{"formula": "Ba₃CaZn₄Sn₄", "sg": "C2/m, No. 12", "xc": "PET-OMat-S (machine-learned potential)", "remark": "doubtful: the cell and its end members may not have kept one structure", "ΔH_mix relative to BaZnSn (P63/mmc) and CaZnSn (P63/mmc) [meV atom⁻¹]": 15.93}